We ran HSE06+D3(BJ) on ordered HfTe0.25Se0.75 (I4mm) and found that its cell volume per atom is 19.8 Å³/atom. When ordered In0.5Ga0.5Se (C2/c) is calculated with HSE06, the cell volume per atom is 27.8 Å³/atom. When Cl4 I2 Rb2 Th1 (I4/mmm) is calculated with r²SCAN+rVV10, the cell volume per atom is 36.9 Å³/atom. When Ge17 N18 Sb1 Zr36 (P-6m2) is calculated with r2SCAN, the cell volume per atom is 15.9 Å³/atom. When C13H18N2O5 (P-1) is calculated with r²SCAN+rVV10, the cell volume per atom is 8.4 Å³/atom. We ran r²SCAN+rVV10 on In1 La2 Na1 Se4 (P2/m) and found that its cell volume per atom is 30.0 Å³/atom. When Pb1 Sn3 Te4 (Pm-3m) is calculated with r²SCAN+rVV10, the cell volume per atom is 32.4 Å³/atom. We ran r2SCAN on Ag1 Co2 Y5 (I4/mcm) and found that its cell volume per atom is 24.0 Å³/atom.